Computed values

Cu$_{4}$Al (space group P2$_{1}$3) was studied in r2SCAN meta-GGA, where its computed band gap equals 0.00 eV.
Within r2SCAN meta-GGA, TiWRuCu (space group P4mm) is found to have a computed band gap of 0.00 eV.
OsAsSe (space group P2$_{1}$/c) was studied in HSE06 hybrid DFT, where its computed band gap equals 1.60 eV.
Within HSE06 hybrid DFT, Ac2SeS2 (space group Pnma) is found to have a computed band gap of 1.87 eV.
Within r2SCANh, KLaF4 (space group P21/m) is found to have a computed band gap of 8.67 eV.
IrCu$_{2}$Al$_{3}$ (space group P4/mmm) was studied in DFT-LDA, where its computed band gap equals 0.00 eV.
Within DFT (PBEsol), B11 TiAg (-1.5% (001) biaxial strain) is found to have a computed band gap of 0.00 eV.
Within DFT (PBE), Cs2AuAsI6 (space group I4/mmm) is found to have a computed band gap of 0.00 eV.
Within DFT (PBEsol), La$_{3}$MgTa$_{5}$O$_{18}$ (space group P321) is found to have a computed band gap of 4.06 eV.
Within HSE06 hybrid DFT, BaMnSi (space group P4/nmm) is found to have a computed band gap of 0.00 eV.
KHo$_{2}$CuSe$_{4}$ (space group Cmcm) was studied in HSE06 hybrid DFT (remark: 4f levels left out), where its computed band gap equals 1.73 eV.
AgAuF$_{4}$ (space group P4/mbm) was studied in HSE06 hybrid DFT, where its computed band gap equals 2.80 eV.
Within GW (G0W0 from r2SCAN), InGa$_{2}$Se$_{3}$ (space group Cm) (start: r²SCAN) is found to have a computed band gap of 1.82 eV.
Within HSE06 hybrid DFT, Y2HfGeO7 (space group Cm) is found to have a computed band gap of 6.06 eV.
SnAs$_{2}$S (space group Pmn2$_{1}$) was studied in DD-r2SCANH with spin-orbit coupling, where its computed band gap equals 0.84 eV.
Within DFT-LDA, TiCoBi (space group F$\bar{4}$3m) is found to have a computed band gap of 0.97 eV.